Task: estimate the r²SCAN+rVV10 result for rhombohedral lithium hexachloroiridate(IV) (Li2IrCl6) [R-3, No. 148].
Answer: minimum iridium–chlorine bond distance d_min 2.33 Å and minimum lithium–chlorine bond distance d_min 2.51 Å

Task: estimate the DFT (PBEsol) result for rhombohedral AuAg [R-3m, No. 166].
Answer: mean density of states in a window of roughly ±0.2 eV centred on E_F 0.272 states/eV per atom, mean magnitude of the group velocity on the Fermi surface 13.43 10⁵ m/s, shear modulus (VRH average) 33.07 GPa, isotropic Young's modulus in the Voigt–Reuss–Hill (VRH) scheme 92.33 GPa, Poisson's ratio from the Hill-averaged bulk and shear moduli 0.396 and longitudinal sound speed in the polycrystalline material 3.569 km s⁻¹